First-principles data

1. argyrodite-type Ag₈TiS₆: r2SCAN effective mass of electrons 0.29 m0
2. Zn₂AlO₂N [Cmc2₁, no. 36], neutral O monovacancy, O-rich: r2SCAN formation enthalpy 5.20 eV
3. C₁₂H₉ClN₄OS [P1̄, no. 2]: r2SCAN+rVV10 shortest H–N bond length 1.03 Å, shortest C–H bond length 1.08 Å, shortest C–O bond length 1.21 Å, shortest C–N bond length 1.33 Å, C–C nearest-neighbor distance 1.38 Å, shortest C–S bond length 1.66 Å
4. CrSnSe₃ [R3̄, no. 148]: r2SCAN electric field gradient V_zz at Cr -0.21 ×10²¹ V/m², Cr quadrupolar asymmetry parameter η_Q 0.00, magnitude of e²qQ/h at the Cr site 0.750 MHz, highest NQR transition frequency for Cr 0.375 MHz, electric field gradient V_zz at Sn 3.37 ×10²¹ V/m², Sn quadrupolar asymmetry parameter η_Q 0.00
5. Hf₂TiS₆ [C2/m, no. 12]: HSE06+D3(BJ) calculated energy gap 1.32 eV
6. TbCoO3 [Pnma], at 600 K: r2SCAN+U a-axis lattice thermal conductivity of a single 100 nm grain 3.5 W m-1 K-1, b-axis κ_ph within one 100 nm crystallite 3.5 W m-1 K-1, intragranular κ_lat along the c axis (grain size 100 nm) 3.3 W m-1 K-1
7. Lu₄Zr₃O₁₂ [P1, no. 1], F-on-O substitution, site 1a at 0.07 0.6 0.9: r2SCAN with HSE06 band edges (+1/0) level relative to the valence band maximum 4.62 eV, (+1/0) level's depth below the conduction band minimum 1.33 eV
8. Ca₂YTaN₄ [P2/m, no. 10]: r2SCAN average Bader charge of Ca 1.43 e, average Bader charge of Y 1.96 e, average Bader charge of Ta 2.53 e, average Bader charge of N -1.84 e